monoclinic Ni3PdSi4 in No. 11 was studied in r²SCAN, where its mean linear thermal expansion (100 K) equals 4.7 ppm/K, its mean linear thermal expansion (200 K) equals 8.5 ppm/K, its mean linear thermal expansion (300 K) equals 9.8 ppm/K, its mean linear thermal expansion (400 K) equals 10.4 ppm/K, its mean linear thermal expansion (500 K) equals 10.7 ppm/K and its mean linear thermal expansion (700 K) equals 11.0 ppm/K.
orthorhombic ZnCoO2 in No. 47 was studied in GGA-PBEsol, where its shear modulus (Hill average) equals 62.41 GPa, its Young's modulus (Hill average) equals 169.4 GPa, its highest zone-centre vibration of the computed cell equals 510.6 cm⁻¹, its largest spin moment on one atom equals 2.365 μB, its Poisson's ratio (Hill average) equals 0.357 and its longitudinal speed of sound in a polycrystal equals 6.364 km/s.